Calculated properties

[r²SCAN] BaInSn2 (space group Pnma): Ba 5d projected DOS at the Fermi level (states/eV per Ba atom) = 0.31, In 5s projected DOS at the Fermi level (states/eV per In atom) = 0.15, In 5p projected DOS at the Fermi level (states/eV per In atom) = 0.21, Sn 5s projected DOS at the Fermi level (states/eV per Sn atom) = 0.069, Sn 5p projected DOS at the Fermi level (states/eV per Sn atom) = 0.26
[r2SCAN+U] Sr3Co2O7 (space group I4/mmm): Sr 4d projected DOS at the Fermi level (states/eV per Sr atom) = 0.003, Co 3d projected DOS at the Fermi level (states/eV per Co atom) = 0.087, O 2p projected DOS at the Fermi level (states/eV per O atom) = 0.099
[r²SCAN] Sc2ZrAlO (space group P4/mmm): Sc 3d projected DOS at the Fermi level (states/eV per Sc atom) = 0.78, Zr 4d projected DOS at the Fermi level (states/eV per Zr atom) = 1.02, Al 3p projected DOS at the Fermi level (states/eV per Al atom) = 0.082, O 2p projected DOS at the Fermi level (states/eV per O atom) = 0.056
[r²SCAN] hexagonal FeGe (space group P6/mmm): Fe 3d projected DOS at the Fermi level (states/eV per Fe atom) = 0.86, Ge 4s projected DOS at the Fermi level (states/eV per Ge atom) = 0.061, Ge 4p projected DOS at the Fermi level (states/eV per Ge atom) = 0.31